1. intermetallic Pd<sub>3</sub>Ag in I4/mmm, tetragonal: DFT (r2SCAN) product of resistivity and electron mean free path along the least favourable axis 12.7 ×10⁻¹⁶ Ω m², current spin polarisation P 16 %